First-principles data

According to r2SCAN meta-GGA, K4ZnBeO4 (I222) has an energy relative to competing phases of 48 meV per atom.